BiInS2 in R3m | r²SCAN+rVV10 shifted to the HSE06 gap | no(589 nm) 4.46 | refractive index along the c axis at 589 nm 4.88
Sc₃HfIr₂ in Pmc2₁, no. 26 | r2SCAN | 44 component of the elastic stiffness tensor in Voigt notation 10.8 GPa | 55 component of the elastic stiffness tensor in Voigt notation 40.8 GPa | 66 component of the elastic stiffness tensor in Voigt notation 28.5 GPa